Calculated properties

According to r2SCAN+rVV10, C11H12N2O4S in P-1 has a Bader volume averaged over C sites of 8.8 Å3, a Bader volume averaged over H sites of 6.2 Å3, a Bader volume averaged over O sites of 16.2 Å3, a Bader volume averaged over N sites of 13.3 Å3 and a Bader volume averaged over S sites of 4.1 Å3.
According to r2SCAN+U, Ac3 Cs3 O8 Pu1 in R-3m has a Bader volume averaged over Cs sites of 34.6 Å3, a Bader volume averaged over Ac sites of 23.6 Å3, a Bader volume averaged over Pu sites of 17.1 Å3 and a Bader volume averaged over O sites of 17.9 Å3.
According to r2SCAN+rVV10, C13H9F2NO in P-1 has a Bader volume averaged over C sites of 9.7 Å3, a Bader volume averaged over H sites of 5.4 Å3, a Bader volume averaged over O sites of 17.9 Å3, a Bader volume averaged over N sites of 13.7 Å3 and a Bader volume averaged over F sites of 15.1 Å3.
At the r²SCAN level, Co1 Ni6 Zn1 in P4/mmm shows a Bader volume averaged over Co sites of 10.3 Å3, a Bader volume averaged over Ni sites of 10.9 Å3 and a Bader volume averaged over Zn sites of 10.5 Å3.
According to r2SCAN+rVV10, Bi2 In1 Te6 Tl3 in C2/m has a Bader volume averaged over Tl sites of 31.6 Å3, a Bader volume averaged over Bi sites of 27.0 Å3, a Bader volume averaged over In sites of 20.3 Å3 and a Bader volume averaged over Te sites of 39.5 Å3.
According to r²SCAN, YHf2Rh2 in I4/mmm has a Bader volume averaged over Y sites of 17.5 Å3, a Bader volume averaged over Hf sites of 16.3 Å3 and a Bader volume averaged over Rh sites of 28.5 Å3.
At the r2SCAN+U+rVV10 level, Cl8 Cu1 Mn3 in C2/m shows a Bader volume averaged over Cu sites of 10.6 Å3, a Bader volume averaged over Mn sites of 11.1 Å3 and a Bader volume averaged over Cl sites of 27.7 Å3.
At the r²SCAN level, olivine-type Mg2SnS4 shows a Bader volume averaged over Mg sites of 5.9 Å3, a Bader volume averaged over Sn sites of 18.0 Å3 and a Bader volume averaged over S sites of 30.8 Å3.
At the r²SCAN level, Ga1 V2 Zn1 in P4/mmm shows a Bader volume averaged over V sites of 12.1 Å3, a Bader volume averaged over Zn sites of 15.1 Å3 and a Bader volume averaged over Ga sites of 16.9 Å3.
According to r2SCAN+U+rVV10, Mn5 O12 V1 in C2/m has a Bader volume averaged over Mn sites of 6.8 Å3, a Bader volume averaged over V sites of 6.8 Å3 and a Bader volume averaged over O sites of 12.4 Å3.
At the r²SCAN level, Fe4 Nb1 P2 in P42/mnm shows a Bader volume averaged over Nb sites of 13.7 Å3, a Bader volume averaged over Fe sites of 10.3 Å3 and a Bader volume averaged over P sites of 14.9 Å3.
At the r²SCAN level, Sr12Ca3Mg in P4/mmm shows a Bader volume averaged over Sr sites of 42.3 Å3, a Bader volume averaged over Ca sites of 79.5 Å3 and a Bader volume averaged over Mg sites of 75.1 Å3.
According to r²SCAN, C2 Hf1 Te2 Zr3 in P3m1 has a Bader volume averaged over Hf sites of 13.4 Å3, a Bader volume averaged over Zr sites of 13.7 Å3, a Bader volume averaged over C sites of 15.9 Å3 and a Bader volume averaged over Te sites of 29.0 Å3.
According to r2SCAN+rVV10, Cr1 Rb4 Se4 in P42/nmc has a Bader volume averaged over Rb sites of 30.5 Å3, a Bader volume averaged over Cr sites of 11.4 Å3 and a Bader volume averaged over Se sites of 45.4 Å3.
According to r²SCAN, Ni2 Pt1 Sb1 in P4/mmm has a Bader volume averaged over Ni sites of 11.0 Å3, a Bader volume averaged over Pt sites of 17.9 Å3 and a Bader volume averaged over Sb sites of 16.1 Å3.
At the r2SCAN+rVV10 level, In1 Mn1 Te3 Zr1 in Cmcm shows a Bader volume averaged over Mn sites of 14.7 Å3, a Bader volume averaged over In sites of 27.1 Å3, a Bader volume averaged over Zr sites of 15.9 Å3 and a Bader volume averaged over Te sites of 36.7 Å3.